Computed values

When a (112)-oriented surface of silver indium telluride (AgInTe2) (P-4m2) is calculated with r²SCAN+rVV10, the E_surf is 0.38 J m⁻². We ran r2SCAN on a (001)-oriented surface of CsCa3O (P4/nmm) and found that its E_surf is 0.07 J m⁻².